According to r²SCAN, Ca5Ga2Si (I4/mcm) has a Ca-3d N(E<sub>F</sub>) per eV per Ca atom of 0.47, a Ga-4s N(E<sub>F</sub>) per eV per Ga atom of 0.007, a Ga-4p N(E<sub>F</sub>) per eV per Ga atom of 0.87 and a Si-3p N(E<sub>F</sub>) per eV per Si atom of 0.37.
According to RS-DDH, TlO3Cl (R3m) has a calculated band gap E<sub>g</sub> of 6.66 eV.
At the r²SCAN level, Ta<sub>5</sub>Tc<sub>4</sub>Os (P4/mmm, tetragonal) shows a mean Ta Bader volume of 13.5 Å^3, a mean Tc Bader volume of 17.9 Å^3 and a mean Os Bader volume of 20.2 Å^3.
According to GW (G0W0@r²SCAN), CuGaSnSe<sub>4</sub> (I-4, tetragonal) has a quasiparticle renormalization factor Z at the VBM of 0.71 and a Z factor at the conduction band edge of 0.77.
At the rVV10 level, Sb<sub>4</sub>O<sub>2</sub>S<sub>2</sub>TeSe (Cm, monoclinic) (+2% uniaxial strain along [010]) shows a cell volume per atom of 25.2 A^3/atom.
According to r²SCAN, InBi (P4/nmm, tetragonal) (+3% biaxial strain in the (100) plane) (remark: without LO-TO splitting) has a highest Γ-point phonon frequency of 134 cm-1.
According to GGA-PBEsol, RhTeS2 (C2/m) has a cell volume per atom of 20.6 A^3/atom.
At the MACE-MPA-0 (machine-learned potential) level, NbCu<sub>7</sub> (Fm-3m, cubic) shows a Hill shear modulus of 43.73 GPa, an E<sub>VRH</sub> of 118.5 GPa, a C<sub>11</sub> of 163.7 GPa, a C<sub>12</sub> of 122.7 GPa, a C<sub>44</sub> of 72.17 GPa and a polycrystalline Poisson's ratio ν (Hill average) of 0.355.
At the rev-vdW-DF2 level, ordered Sr<sub>0.5</sub>Ca<sub>0.5</sub>PdGa<sub>2</sub>Si (C2, monoclinic) shows a density of states within about 0.2 eV of the Fermi energy of 0.299 states/eV per atom.
According to PBEsol + SOC, Hf<sub>2</sub>Zr<sub>2</sub>C<sub>3</sub> (C2/m, monoclinic) has a ħω_ph at 50% of cumulative ρ(77 K) of 19 meV.
According to r²SCAN, Zr<sub>3</sub>RhS (Cmcm, orthorhombic) has a shear modulus of 62.9 GPa, an elastic modulus (E) of 164 GPa, a transverse contraction ratio of 0.30, a density of 6.92 g/cm^3, a bulk modulus of elasticity of 137 GPa and an A^U of 0.22.
According to r²SCAN+U shifted to the HSE06 gap, MgMn<sub>2</sub>(PO<sub>4</sub>)<sub>2</sub> (P1, triclinic) has a refractive index at 589 nm at 12° to the c axis of 1.63, a real part of the refractive index at 589 nm with the electric field 19° off the a axis of 1.64 and a refractive index for 589 nm light polarised at an angle of 46° to the b-axis of 1.65.
According to r²SCAN, YRh<sub>2</sub>In (P4/mmm, tetragonal) has an optical dielectric constant (real part, 633 nm) of -3.7 and an imaginary part of the relative permittivity at 633 nm of 15.
According to r²SCAN, the (001) surface of LiIrSn4 (I4/mcm) (ending in half a plane of Li over 2 Sn) has an electron work function of 3.53 eV.
At the r²SCAN level, a (001)-oriented surface of post-perovskite CaRhO<sub>3</sub> (terminated by O over Rh and, on the other side, terminated by CaO over O) shows an averaged surface energy E<sub>surf</sub> of 1.57 J m⁻² and an average of the principal surface stresses (mean of both faces, tension positive) of -0.3 N/m.
At the r²SCAN level, Ag<sub>3</sub>CuS<sub>2</sub> (I4<sub>1</sub>/a, tetragonal) shows an E<sub>hull</sub> of 13 meV per atom, a cohesive energy E<sub>c</sub> of 3.22 eV atom⁻¹ and a density of 6.50 g/cm^3. In experiments on Ag3CuS2 (jalpaite, I41/amd), the density is 6.82 g/cm³.
According to r²SCAN, La<sub>6</sub>NiGa<sub>2</sub> (P-62m, hexagonal) has a La 5d electron count per atom (filled states) of 2.3, a barycentre of the filled part of the La 5d band referenced to the Fermi energy of -1.28 eV, a La 4f electron count per atom (filled states) of 0.1, a barycentre of the filled part of the La 4f band referenced to the Fermi energy of -0.97 eV, a Ni 3d electron count per atom (filled states) of 8.8 and a barycentre of the filled part of the Ni 3d band referenced to the Fermi energy of -2.14 eV.
At the r²SCAN+rVV10 level, Hg<sub>3</sub>SiO<sub>2</sub>F<sub>6</sub> (P-3m1, trigonal) shows an electron eff. mass (ab plane) of 0.54 m_e and an electron effective mass along c of 1.1 m_e.
According to r²SCAN with HSE06 band edges, S on F's site in Ba2InO3F (P4/nmm) (remark: further charges may be stable) has a ZPL energy for electron capture by the 0 charge state of 2.99 eV, a reorganisation energy λ for electron capture by a centre of charge 0 of 0.95 eV, an average phonon energy ⟨ħω⟩ for electron trapping at a defect of charge 0 of 41 meV, a lower limit of the Huang-Rhys parameter for electron capture at q = 0 of 23.1, a classical barrier for nonradiative electron capture in the 0 charge state of 1.11 eV and an emission maximum assuming radiative electron capture by a center of charge 0 of 2.04 eV.
According to r²SCAN, ZrCrSi (Pnma, orthorhombic) has an elastic tensor component C<sub>44</sub> of 110 GPa, an elastic tensor component C<sub>55</sub> of 91.9 GPa and an elastic tensor component C<sub>66</sub> of 125 GPa.
At the r²SCAN + SOC level, Ni<sub>12</sub>AlGe<sub>3</sub> (P4/mmm, tetragonal) shows a net spin magnetization of 0.11 T.
According to r²SCAN, SrCa<sub>5</sub>O<sub>6</sub> (C2/m, monoclinic) (at 300 K) has an a-axis κ<sub>ph</sub> within one 100 nm crystallite of 5.6 W/m·K, a b-axis lattice thermal conductivity of a single 100 nm grain of 5.0 W/m·K and a lattice thermal conductivity along the c axis within a single 100 nm grain of 5.7 W/m·K.
At the r²SCAN+rVV10 level, WS<sub>8</sub>Cl<sub>6</sub> (P-1, triclinic) shows an electron band mass of 13.00 m_e.
According to r²SCAN, HfTaIr (Pmmn, orthorhombic) has an imaginary part of the dielectric constant due to interband transitions at 3 eV of 15 and an imaginary part of the dielectric constant due to interband transitions at 5 eV of 12.